Computed values

r2SCAN gives B2 ErMg an energy above the convex hull of 0.0 meV per atom, a density of states at the Fermi level of 1.15 per eV per atom, a bare linear specific-heat coefficient γb of 5.44 mJ/(mol K²) and a density of 5.98 g/cm³.
r2SCAN gives Sc5MnCo6 (Immm, #71) an energy above the convex hull of 48 meV per atom, a cohesive energy Ec of 4.55 eV atom⁻¹, a density of states at the Fermi level of 0.41 per eV per atom, a bare linear specific-heat coefficient γb of 11.6 mJ/(mol K²) and a density of 5.97 g/cm³.